With r²SCAN, we obtain for HfNbZnIn [P4mm] a unit-cell volume of 74.06 Å³ and a number of atoms in the cell of 4.

Calculations on NpRh₂Ge₂ [I4/mmm] with r²SCAN yield a unit-cell volume (Z = 2) of 179.1 Å³.